Crystal; Space group; Theory; Result
trigonal MoHfSi2C4; #156; SOGGA11; cell volume V (8 atoms) 98.75 Å³
monoclinic TiAg3F7; #8; DFT-PBEsol; "unit-cell volume 315.3 Å³; number of atoms in the cell 22"
cubic FeMgBaH6; #216; DFT-PBE; unit cell volume (Z = 4) 392.8 Å³
tetragonal Zr2BaSrO6; #123; rigid-ion Morse (force field); "unit-cell volume 145.8 Å³; number of atoms in the cell 10"
orthorhombic Am3O4Br; #63; DFT-r2SCAN; "unit cell volume 604.2 Å³; number of formula units Z 4"
monoclinic Na3BS3; #15; DFT-r2SCAN; "conventional cell volume 573.4 Å³; number of formula units Z 4"
rhombohedral C3I3N3; #167; HSE06+D3; "conventional cell volume (hexagonal axes) 1273 Å³; number of formula units Z 6"
In3Ga2PSb4; Imm2; DFT-PBEsol; "cell volume V 603.5 Å³; number of atoms in the cell 20"